With hybrid DFT (HSE06), we obtain for NiPt2Co (space group P4/mmm) (remark: doubtful: the cell and its end members may not have kept one structure) an alloy formation enthalpy from the Pm-3m parent compounds Ni3Co and Pt3Co of -83.83 meV atom⁻¹.